Computed values

With r²SCAN, we obtain for SrSc₂O₄ (Fd3̄m, No. 227) a band gap pressure coefficient of 8.3 meV/GPa, a computed volume deformation potential of the band gap a_V of -1.15 eV, a computed derivative of the smallest direct gap with respect to ln V of -2.39 eV and a bulk modulus of 138 GPa.

With HSE, we obtain for Mn₃FeB₃C (Pm, No. 6) (+0.8% (001) biaxial strain) (remark: doubtful: it relaxed to a cell whose proportions differ from the given one's by over 8%) a computed band gap of 0.0 eV.